Simulation summary

Q: What does r²SCAN give for mullite-type Al$_5$O$_6$(BO$_3$)?
A: The calculated minimum direct band gap is 5.66 eV.

Task: estimate the HSE result for Rb$_2$Cd$_3$Br$_8$ (C2/m, monoclinic).
Answer: calculated minimum direct band gap 4.18 eV and calculated E$_{gap}$ with SO coupling 4.09 eV